| crystal | space group | case | theory | E(ε) − E(0) [meV per atom] | half-trace of the in-plane stress tensor (compression negative) [GPa] |
|---|---|---|---|---|---|
| zinc-blende GaSb | F-43m | -2% biaxial strain in the (001) plane | r²SCAN | 6.598 | -1.918 |
| aluminum antimonide | F-43m, No. 216 | -2.4% (001) biaxial strain | r²SCAN | 9.842 | -2.289 |